Calculated properties

1. LaInP2O8 (P-3): r2SCAN gap to the next-higher conduction band 0.03 eV, hole mass 2.7 m0, density of states effective mass of holes 5.4 m0, VB effective density of states at room temperature 3.2e+20 cm⁻³, splitting of the top two valence bands 0.00 eV